| Compound | Space group | Case | Method | Remark | Result |
|---|---|---|---|---|---|
| rhombohedral Hf2PdZn16 | #160 | - | r²SCAN | - | imaginary part of the interband dielectric function at 0.5 eV 93; imaginary part of the interband dielectric function at 0.75 eV 57; imaginary part of the interband dielectric function at 1 eV 38; imaginary part of the interband dielectric function at 1.25 eV 27; imaginary part of the interband dielectric function at 1.5 eV 23; imaginary part of the interband dielectric function at 2 eV 24 |
| tetragonal Bi3O4Cl | #123 | - | r²SCAN | - | energy separation ΔE to the next valence band 0.52 eV |
| YPt7Bi2P2 | I4/mmm | - | r²SCAN | - | imaginary part of the interband dielectric function at 3 eV 14; imaginary part of the interband dielectric function at 5 eV 6.8 |
| orthorhombic ScGaAl3N5 | #44 | - | r²SCAN | doubtful | mh* (harmonic average over directions) 1.005 mₑ |
| tetragonal Y2ZnIn | #123 | +2.4% [001] uniaxial strain | MS0 | - | mean atomic volume 24.6 Å^3/atom |
| cubic MnIr2Zn | #225 | - | r²SCAN | - | K0 232 GPa |
| orthorhombic Ti6CuZn5 | #65 | - | r²SCAN | - | relative change in magnetic moment per unit volumetric strain, (dM/M)/(dV/V) 2.00; inverse volume compressibility 119 GPa |
| half-Heusler ScNiBi | F-43m | electrons | r2SCAN + spin-orbit coupling | The undoped crystal's own electrons and holes change the coefficient by 10 μV/K or more up to 10¹⁹ per cm³ at 300 K, up to 10²⁰ at 600 K and up to 10²⁰ at 900 K, and the second set's often at heavier doping and lower temperature too. Those values, of which some even have their sign reversed, hang on the gap, and on giving electrons and holes the same relaxation time. HSE06 gives these bands a gap of 0.18 eV | Seebeck coefficient at 300 K and a carrier concentration of 1e+18 cm⁻³ -172 μV/K; Seebeck coefficient at 300 K and a carrier concentration of 1e+19 cm⁻³ -408 μV/K; Seebeck coefficient at 300 K and a carrier concentration of 1e+20 cm⁻³ -228 μV/K; Seebeck coefficient at 300 K and a carrier concentration of 1e+21 cm⁻³ -68 μV/K |
| CeTe4Br6 | C2/m | - | r2SCAN+rVV10 shifted to the HSE06 gap | - | b-axis refractive index at 589 nm 2.34; refractive index at 589 nm nearly normal to the ab plane 2.24; principal refractive index at 589 nm (4° from a) 2.67 |
| tetragonal CaMnBi2 | #129 | XPS Bi 4f signal, reference: bismuth, in space group 166 | r²SCAN | - | core-level binding energy referenced to the Fermi level 156.56 eV; shift in binding energy -0.44 eV; core-level shift excluding final-state screening -0.40 eV; core-level shift due to final-state effects -0.05 eV |
| rhombohedral K4Y3ScSe8 | #166 | - | r2SCAN + spin-orbit coupling | - | valence-band spin-splitting energy 0.00 meV; coefficient α of the SOC-induced valence-band spin splitting 0.00 eV Å; conduction-band spin splitting 0.00 meV; conduction band spin splitting parameter αc 0.00 eV Å |
| Na2Ba2UO2S4 | P-1 | Na vacancy, in the growth that favours it most | r2SCAN with HSE06 band edges | further charges may be stable | charge-state 0 formation energy (EF at the VB maximum) 1.35 eV; charge-state -1 formation energy (EF at the VB maximum) 1.98 eV |
| cubic Ba2RuInO6 | #225 | - | GGA-PBEsol | not the ground state; without LO-TO splitting | highest-frequency Γ mode without LO–TO splitting 760 cm⁻¹ |
| Tl2HgMnCl6 | C2/m | - | r2SCAN+U+rVV10 | - | valence-band separation Ev1 − Ev2 within the VBM spin channel 0.53 eV |
| rhombohedral Bi2GeSe4 | #160 | free holes | r2SCAN + spin-orbit coupling | The undoped crystal's own electrons and holes change the coefficient by 10 μV/K or more up to 10¹⁹ per cm³ at 300 K, up to 10²⁰ at 600 K and up to 10²⁰ at 900 K, and the second set's often at heavier doping and lower temperature too. Those values, of which some even have their sign reversed, hang on the overlap, and on giving electrons and holes the same relaxation time. r2SCAN can close a real gap. HSE06 gives these bands a gap of 0.03 eV | maximum power factor divided by relaxation time at 600 K with a Seebeck coefficient magnitude of at least 100 μV/K 12 ×10¹⁰ W/(m K² s) |
| orthorhombic Ag2CdSiS4 | #31 | - | r²SCAN | - | ratio of bulk modulus to shear modulus 3.75; speed of sound (longitudinal) 4.27 km s⁻¹; speed of sound (transverse waves) 1.89 km s⁻¹; average sound velocity 2.14 km s⁻¹; θD 226 K; lower limit of lattice thermal conductivity 0.57 W m⁻¹ K⁻¹ |
| monoclinic CuIBr | #14 | - | r2SCAN+U+rVV10 | - | hyperbolic window width 2.59 eV; ⟨ε2^inter⟩ (800–2500 nm) 6.8 |
| rhombohedral CaGe(BO3)2 | #148 | for T = 300 K | r²SCAN | - | lattice thermal conductivity 13 W m⁻¹ K⁻¹; kL (no isotope scattering) 13 W m⁻¹ K⁻¹; κL at 100 nm grain size 8.3 W m⁻¹ K⁻¹; lattice heat diffusivity 5.2 mm²/s; CV 2.53 MJ/(m³ K); heat-capacity-weighted anharmonic phonon linewidth as a percentage of frequency 1.1 |
| tetragonal Zr4NiP | #124 | - | r²SCAN | - | median phonon energy weighted by contribution to the resistivity at 77 K 16 meV |
| tetragonal ZnAl2GeN4 | #121 | neutral V_Zn center, zinc chemical potential at its upper limit | r²SCAN | - | formation enthalpy 5.44 eV |
| Ba5PdN | C2/c | - | r²SCAN | - | μ_0M_s 0.009 T; spin polarization at the Fermi level -13 % |
| monoclinic Sr4In5Ge2 | #10 | - | r²SCAN | - | ρλ along the worst axis 29.9 ×10⁻¹⁶ Ω m² |
| orthorhombic BaAl2Se2S2 | #66 | for T = 300 K | r2SCAN+rVV10 | - | phonon thermal conductivity in the a direction inside one 100 nm grain 2.9 W m⁻¹ K⁻¹; lattice thermal conductivity κL of an individual 100 nm crystallite along the b axis 1.7 W m⁻¹ K⁻¹; lattice thermal conductivity along the c axis within a single 100 nm grain 1.1 W m⁻¹ K⁻¹ |
| cubic Ba2TiRuO6 | #225 | - | r²SCAN | - | relative change in magnetic moment per unit volumetric strain, (dM/M)/(dV/V) 0.27; inverse volume compressibility 183 GPa |